We ran r2SCAN meta-GGA on Zr3IrCu2Al3 (P-62m) and found that its energy above the convex hull is 4 meV per atom, its cohesive energy (E_coh) is 5.42 eV atom⁻¹, its total density of states (TDOS) at E_F is 0.73 per eV per atom, its band-structure Sommerfeld coefficient γ_band is 15.57 mJ/(mol K²), its theoretical density is 7.37 g/cm³ and its formation enthalpy with spin-orbit coupling is -0.665 eV atom⁻¹. We ran r2SCAN meta-GGA on SrPtSn (Pnma) and found that its energy above the convex hull is 0.0 meV per atom, its cohesive energy (E_coh) is 4.51 eV atom⁻¹, its total density of states (TDOS) at E_F is 0.39 per eV per atom, its band-structure Sommerfeld coefficient γ_band is 2.76 mJ/(mol K²), its theoretical density is 9.11 g/cm³ and its formation enthalpy with spin-orbit coupling is -0.910 eV atom⁻¹. When ZrCo3Ga2 (P-3m1) is calculated with r2SCAN meta-GGA, the energy above the convex hull is 36 meV per atom, the cohesive energy (E_coh) is 4.58 eV atom⁻¹, the total density of states (TDOS) at E_F is 0.28 per eV per atom, the band-structure Sommerfeld coefficient γ_band is 3.96 mJ/(mol K²) and the theoretical density is 8.52 g/cm³. We ran r2SCAN meta-GGA on MgSn (Amm2) and found that its energy above the convex hull is 174 meV per atom, its cohesive energy (E_coh) is 2.51 eV atom⁻¹, its total density of states (TDOS) at E_F is 0.42 per eV per atom, its band-structure Sommerfeld coefficient γ_band is 2.00 mJ/(mol K²), its theoretical density is 4.95 g/cm³ and its formation enthalpy with spin-orbit coupling is -0.020 eV atom⁻¹. When La4Bi2SbSe (P2/m) is calculated with r2SCAN+rVV10, the energy above the convex hull is 10 meV per atom, the cohesive energy (E_coh) is 5.03 eV atom⁻¹, the total density of states (TDOS) at E_F is 0.31 per eV per atom, the band-structure Sommerfeld coefficient γ_band is 5.84 mJ/(mol K²), the theoretical density is 7.19 g/cm³ and the formation enthalpy with spin-orbit coupling is -1.590 eV atom⁻¹. When Ca4Pu3TiN8 (R-3m) is calculated with r2SCAN meta-GGA, the energy above the convex hull is 49 meV per atom, the cohesive energy (E_coh) is 5.26 eV atom⁻¹, the total density of states (TDOS) at E_F is 0.08 per eV per atom, the band-structure Sommerfeld coefficient γ_band is 3.2 mJ/(mol K²), the theoretical density is 7.71 g/cm³ and the formation enthalpy with spin-orbit coupling is -1.470 eV atom⁻¹. We ran r2SCAN+rVV10 on Ba5AuP (P2_1/m) and found that its energy above the convex hull is 34 meV per atom, its cohesive energy (E_coh) is 3.29 eV atom⁻¹, its total density of states (TDOS) at E_F is 0.41 per eV per atom, its band-structure Sommerfeld coefficient γ_band is 6.79 mJ/(mol K²), its theoretical density is 4.44 g/cm³ and its formation enthalpy with spin-orbit coupling is -0.648 eV atom⁻¹. When CaYZnIn (P4mm) is calculated with r2SCAN meta-GGA, the energy above the convex hull is 40 meV per atom, the cohesive energy (E_coh) is 2.99 eV atom⁻¹, the total density of states (TDOS) at E_F is 0.42 per eV per atom, the band-structure Sommerfeld coefficient γ_band is 4.00 mJ/(mol K²) and the theoretical density is 5.06 g/cm³. We ran r2SCAN meta-GGA on Cr2AlB2 (P4/mbm) and found that its energy above the convex hull is 23 meV per atom, its cohesive energy (E_coh) is 4.96 eV atom⁻¹, its total density of states (TDOS) at E_F is 0.42 per eV per atom, its band-structure Sommerfeld coefficient γ_band is 5.00 mJ/(mol K²) and its theoretical density is 5.58 g/cm³. When TbNiB4 (I4/mmm) is calculated with r2SCAN meta-GGA, the energy above the convex hull is 0.0 meV per atom, the total density of states (TDOS) at E_F is 0.28 per eV per atom, the band-structure Sommerfeld coefficient γ_band is 3.96 mJ/(mol K²) and the theoretical density is 7.20 g/cm³. We ran r2SCAN meta-GGA on Zr5AuSb3 (P6_3/mcm) and found that its energy above the convex hull is 0.0 meV per atom, its cohesive energy (E_coh) is 5.22 eV atom⁻¹, its total density of states (TDOS) at E_F is 0.40 per eV per atom, its band-structure Sommerfeld coefficient γ_band is 8.46 mJ/(mol K²), its theoretical density is 8.72 g/cm³ and its formation enthalpy with spin-orbit coupling is -0.837 eV atom⁻¹. We ran r2SCAN meta-GGA on Y4Sc3Rh2 (C2/m) and found that its energy above the convex hull is 59 meV per atom, its cohesive energy (E_coh) is 4.81 eV atom⁻¹, its total density of states (TDOS) at E_F is 0.85 per eV per atom, its band-structure Sommerfeld coefficient γ_band is 18.00 mJ/(mol K²) and its theoretical density is 5.00 g/cm³. We ran r2SCAN meta-GGA on Ta4GeB2As (P-6m2) and found that its energy above the convex hull is 41 meV per atom, its cohesive energy (E_coh) is 7.02 eV atom⁻¹, its total density of states (TDOS) at E_F is 0.43 per eV per atom, its band-structure Sommerfeld coefficient γ_band is 8.16 mJ/(mol K²), its theoretical density is 12.62 g/cm³ and its formation enthalpy with spin-orbit coupling is -0.652 eV atom⁻¹. When MgZr5 (Cm) is calculated with r2SCAN meta-GGA, the energy above the convex hull is 52 meV per atom, the cohesive energy (E_coh) is 4.98 eV atom⁻¹, the total density of states (TDOS) at E_F is 0.97 per eV per atom, the band-structure Sommerfeld coefficient γ_band is 13.68 mJ/(mol K²) and the theoretical density is 5.75 g/cm³. We ran r2SCAN meta-GGA on MnPd5Au2 (Pbam) and found that its energy above the convex hull is 0.0 meV per atom, its cohesive energy (E_coh) is 4.07 eV atom⁻¹, its total density of states (TDOS) at E_F is 0.54 per eV per atom, its band-structure Sommerfeld coefficient γ_band is 10.24 mJ/(mol K²), its theoretical density is 13.12 g/cm³ and its formation enthalpy with spin-orbit coupling is -0.256 eV atom⁻¹. When La3Sn2O (Pnma) is calculated with r2SCAN meta-GGA, the energy above the convex hull is 74 meV per atom, the cohesive energy (E_coh) is 5.15 eV atom⁻¹, the total density of states (TDOS) at E_F is 0.37 per eV per atom, the band-structure Sommerfeld coefficient γ_band is 5.22 mJ/(mol K²), the theoretical density is 6.01 g/cm³ and the formation enthalpy with spin-orbit coupling is -1.626 eV atom⁻¹. When Ba2Pd6GeSb (C2/m) is calculated with r2SCAN meta-GGA, the energy above the convex hull is 33 meV per atom, the cohesive energy (E_coh) is 4.19 eV atom⁻¹, the total density of states (TDOS) at E_F is 0.42 per eV per atom, the band-structure Sommerfeld coefficient γ_band is 9.9 mJ/(mol K²), the theoretical density is 8.00 g/cm³ and the formation enthalpy with spin-orbit coupling is -0.673 eV atom⁻¹. We ran r2SCAN meta-GGA on SrCuZn2 (R3m) and found that its energy above the convex hull is 0.0 meV per atom, its cohesive energy (E_coh) is 2.37 eV atom⁻¹, its total density of states (TDOS) at E_F is 0.42 per eV per atom, its band-structure Sommerfeld coefficient γ_band is 4.00 mJ/(mol K²) and its theoretical density is 5.41 g/cm³. We ran r2SCAN meta-GGA on NiPdZn6 (P4/mmm) and found that its energy above the convex hull is 35 meV per atom, its cohesive energy (E_coh) is 2.45 eV atom⁻¹, its total density of states (TDOS) at E_F is 0.31 per eV per atom, its band-structure Sommerfeld coefficient γ_band is 5.92 mJ/(mol K²) and its theoretical density is 8.75 g/cm³. When Ir2ZrIn (Pmmm) is calculated with r2SCAN meta-GGA, the energy above the convex hull is 67 meV per atom, the cohesive energy (E_coh) is 6.25 eV atom⁻¹, the total density of states (TDOS) at E_F is 0.24 per eV per atom, the band-structure Sommerfeld coefficient γ_band is 2.28 mJ/(mol K²), the theoretical density is 14.21 g/cm³ and the formation enthalpy with spin-orbit coupling is -0.640 eV atom⁻¹. We ran r2SCAN meta-GGA on HfZr2Al (P4/mmm) and found that its energy above the convex hull is 23 meV per atom, its cohesive energy (E_coh) is 5.62 eV atom⁻¹, its total density of states (TDOS) at E_F is 0.72 per eV per atom, its band-structure Sommerfeld coefficient γ_band is 6.80 mJ/(mol K²), its theoretical density is 7.78 g/cm³ and its formation enthalpy with spin-orbit coupling is -0.283 eV atom⁻¹. We ran r2SCAN meta-GGA on TiW2Mn (F-43m) and found that its energy above the convex hull is 101 meV per atom, its cohesive energy (E_coh) is 5.96 eV atom⁻¹, its total density of states (TDOS) at E_F is 0.55 per eV per atom, its band-structure Sommerfeld coefficient γ_band is 5.16 mJ/(mol K²), its theoretical density is 13.06 g/cm³ and its formation enthalpy with spin-orbit coupling is 0.022 eV atom⁻¹. We ran r2SCAN meta-GGA on Ir2Zn6Ga (C2/m) and found that its energy above the convex hull is 87 meV per atom, its cohesive energy (E_coh) is 3.09 eV atom⁻¹, its total density of states (TDOS) at E_F is 0.30 per eV per atom, its band-structure Sommerfeld coefficient γ_band is 6.48 mJ/(mol K²), its theoretical density is 11.27 g/cm³ and its formation enthalpy with spin-orbit coupling is -0.199 eV atom⁻¹. When TlFeCrS3 (P2_1/m) is calculated with r2SCAN meta-GGA, the energy above the convex hull is 23 meV per atom, the cohesive energy (E_coh) is 3.93 eV atom⁻¹, the total density of states (TDOS) at E_F is 0.13 per eV per atom, the band-structure Sommerfeld coefficient γ_band is 1.80 mJ/(mol K²), the theoretical density is 5.38 g/cm³ and the formation enthalpy with spin-orbit coupling is -0.717 eV atom⁻¹. We ran r2SCAN+U on BiCoFeO5 (Pbam) and found that its energy above the convex hull is 29 meV per atom, its total density of states (TDOS) at E_F is 0.17 per eV per atom, its band-structure Sommerfeld coefficient γ_band is 3.12 mJ/(mol K²), its theoretical density is 7.52 g/cm³ and its formation enthalpy with spin-orbit coupling is -1.273 eV atom⁻¹. We ran r2SCAN meta-GGA on Mn2Pd7Au3 (Fmmm) and found that its energy above the convex hull is 10 meV per atom, its cohesive energy (E_coh) is 4.08 eV atom⁻¹, its total density of states (TDOS) at E_F is 0.53 per eV per atom, its band-structure Sommerfeld coefficient γ_band is 15.0 mJ/(mol K²), its theoretical density is 12.87 g/cm³ and its formation enthalpy with spin-orbit coupling is -0.297 eV atom⁻¹. When CaPt2ZnAl (I-4m2) is calculated with r2SCAN meta-GGA, the energy above the convex hull is 35 meV per atom, the cohesive energy (E_coh) is 4.63 eV atom⁻¹, the total density of states (TDOS) at E_F is 0.35 per eV per atom, the band-structure Sommerfeld coefficient γ_band is 4.05 mJ/(mol K²), the theoretical density is 9.34 g/cm³ and the formation enthalpy with spin-orbit coupling is -0.902 eV atom⁻¹. We ran r2SCAN meta-GGA on CaSc3Pt8 (R3m) and found that its energy above the convex hull is 171 meV per atom, its cohesive energy (E_coh) is 5.97 eV atom⁻¹, its total density of states (TDOS) at E_F is 0.60 per eV per atom, its band-structure Sommerfeld coefficient γ_band is 17.0 mJ/(mol K²), its theoretical density is 13.58 g/cm³ and its formation enthalpy with spin-orbit coupling is -0.991 eV atom⁻¹. We ran r2SCAN meta-GGA on YTc2 (P63/mmc) and found that its energy above the convex hull is 0.0 meV per atom, its cohesive energy (E_coh) is 5.72 eV atom⁻¹, its total density of states (TDOS) at E_F is 1.14 per eV per atom, its band-structure Sommerfeld coefficient γ_band is 8.04 mJ/(mol K²) and its theoretical density is 8.60 g/cm³. We ran r2SCAN meta-GGA on La3Au4Ge4 (C2/m) and found that its energy above the convex hull is 0.0 meV per atom, its cohesive energy (E_coh) is 4.56 eV atom⁻¹, its total density of states (TDOS) at E_F is 0.33 per eV per atom, its band-structure Sommerfeld coefficient γ_band is 8.6 mJ/(mol K²), its theoretical density is 9.96 g/cm³ and its formation enthalpy with spin-orbit coupling is -0.850 eV atom⁻¹. We ran r2SCAN+rVV10 on Ba2BiSe4 (Pbam) and found that its energy above the convex hull is 116 meV per atom, its cohesive energy (E_coh) is 3.99 eV atom⁻¹, its total density of states (TDOS) at E_F is 0.66 per eV per atom, its band-structure Sommerfeld coefficient γ_band is 10.78 mJ/(mol K²), its theoretical density is 5.80 g/cm³ and its formation enthalpy with spin-orbit coupling is -1.409 eV atom⁻¹. We ran r2SCAN meta-GGA on Cs2Zn3RhF12 (R-3m) and found that its energy above the convex hull is 29 meV per atom, its cohesive energy (E_coh) is 3.71 eV atom⁻¹, its total density of states (TDOS) at E_F is 0.27 per eV per atom, its band-structure Sommerfeld coefficient γ_band is 11.5 mJ/(mol K²) and its theoretical density is 4.57 g/cm³.